[r2SCAN] ZrFeSi (space group #62): conventional cell volume = 184.9 Å³, number of atoms in the cell = 12
[HSE06] Ti2Ir3Ga (space group #123): conventional cell volume = 87.56 Å³, number of formula units Z = 1, volume per atom = 14.59 Å³
[r²SCAN+rVV10] GaTiAsO6 (space group Pnc2): conventional cell volume (36 atoms) = 343.8 Å³
[r2SCAN] KAlMo2O8 (space group P-3m1): conventional cell volume (12 atoms) = 187.7 Å³
[r2SCAN] KRbPdH2 (space group #63): conventional cell volume (20 atoms) = 443.7 Å³
[r2SCAN] Sr2FeO3 (space group #71): conventional cell volume = 179.0 Å³, number of formula units Z = 2
[rev-vdW-DF2] ZrSn3S8 (space group P2/m): conventional cell volume = 275.8 Å³, number of formula units Z = 1
[PET-OMat-S (machine-learned potential)] HfVMnSi2 (space group #12): conventional cell volume = 290.6 Å³, number of formula units Z = 4, volume per atom = 14.53 Å³
[r2SCAN] Am4Zr3TiO14 (space group #166): conventional cell volume (hexagonal axes) = 884.4 Å³, number of atoms in the cell = 66
[PET-OMat-S (machine-learned potential)] MgSc4C2S (space group P-6m2): conventional cell volume (Z = 1) = 141.1 Å³
[r²SCAN+U] CaZnVF6 (space group #163): conventional cell volume = 238.5 Å³, number of atoms in the cell = 18, volume per atom = 13.25 Å³
[r2SCAN] K2AuBr5 (space group C2/m): conventional cell volume = 546.0 Å³, number of atoms in the cell = 16, volume per atom = 34.12 Å³
[PBE0] rutile GeO2 (space group #136): conventional cell volume = 55.62 Å³, number of formula units Z = 2
[SevenNet-0 (machine-learned potential)] Co3Pt2Cu (space group C2/m): conventional cell volume = 154.2 Å³, number of formula units Z = 2
[r2SCAN] SrLaPd2As2 (space group #164): conventional cell volume = 138.6 Å³, number of atoms in the cell = 6
[rev-vdW-DF2] CaPS2Br (space group #12): conventional cell volume (Z = 4) = 491.9 Å³